Calculated properties

r2SCAN+rVV10 predicts that rhombohedral CaLa3ON3 (R3m, #160) has a volume of the conventional unit cell (hexagonal axes) of 840.0 Å³ and a number of atoms in the cell of 48.
r²SCAN predicts that Hg2Zn3Se3Te2 (Cm) has a unit cell volume (20 atoms) of 550.4 Å³ and a volume per atom of 27.52 Å³.